formula	symmetry	method	remark	energy relative to the ordered I-42m structure [meV per atom]
Cu2GaAlSe4	C2	Hartree-Fock	doubtful: it includes the strain energy of another functional's geometry	-26.09